Computed values

Formula; Symmetry; Theory; Result
AgZn2AlS4; I-42m; DFT (r2SCAN); "min. optical phonon freq. at Γ (imag. as negative) 58.34 cm^-1; mean electronic dielectric constant ε∞ 5.407; n_avg (long-wavelength limit, mean over directions) 2.325; birefringence (ne − no) -0.031"
RbKGaF5; Pmmm; DFT-PBEsol; "min. optical phonon freq. at Γ (imag. as negative) 61.75 cm^-1; mean electronic dielectric constant ε∞ 1.989; n_avg (long-wavelength limit, mean over directions) 1.410"
AgCu3O2; P2; DFT (r2SCAN); min. optical phonon freq. at Γ (imag. as negative) 28.85 cm^-1
Hf4O; Pm-3m; DFT (r2SCAN); min. optical phonon freq. at Γ (imag. as negative) 114.0 cm^-1